Calculated properties

When NpCrYO6 (space group P-31c) is calculated with r2SCAN+U, the valence band edge splitting ΔEv between spin channels is 0.96 eV and the absolute difference between majority- and minority-spin CBM energies is 0.24 eV.
We ran r2SCAN+rVV10 on C28H26CuN4O10 (space group P-1) and found that its valence band edge splitting ΔEv between spin channels is 0.13 eV and its absolute difference between majority- and minority-spin CBM energies is 0.47 eV.
We ran r2SCAN+U on GaCuTlF6 (space group C2) and found that its valence band edge splitting ΔEv between spin channels is 0.01 eV and its absolute difference between majority- and minority-spin CBM energies is 2.43 eV.
We ran r2SCAN+U on VTaF6 (space group R-3m) and found that its valence band edge splitting ΔEv between spin channels is 1.04 eV and its absolute difference between majority- and minority-spin CBM energies is 0.50 eV.
We ran r2SCAN+U on Co2Fe3VP6O24 (space group P1) and found that its valence band edge splitting ΔEv between spin channels is 0.18 eV and its absolute difference between majority- and minority-spin CBM energies is 0.00 eV.
When PuLa3O6 (space group R-3) is calculated with r2SCAN+U, the valence band edge splitting ΔEv between spin channels is 3.10 eV and the absolute difference between majority- and minority-spin CBM energies is 0.14 eV.
When K2PbNiN6O12 (space group Fm-3) is calculated with r2SCAN+U, the valence band edge splitting ΔEv between spin channels is 0.61 eV and the absolute difference between majority- and minority-spin CBM energies is 0.08 eV.
We ran r2SCAN on EuOHCl (space group P63mc) and found that its valence band edge splitting ΔEv between spin channels is 5.05 eV and its absolute difference between majority- and minority-spin CBM energies is 0.28 eV.
We ran r2SCAN on PaBa3F10 (space group Cmcm) and found that its valence band edge splitting ΔEv between spin channels is 5.35 eV and its absolute difference between majority- and minority-spin CBM energies is 0.62 eV.
When PuRbGeTe3 (space group P21/m) is calculated with r2SCAN+rVV10, the valence band edge splitting ΔEv between spin channels is 0.40 eV and the absolute difference between majority- and minority-spin CBM energies is 0.01 eV.
We ran r2SCAN on NpRbN2 (space group C2/m) and found that its valence band edge splitting ΔEv between spin channels is 0.53 eV and its absolute difference between majority- and minority-spin CBM energies is 0.26 eV.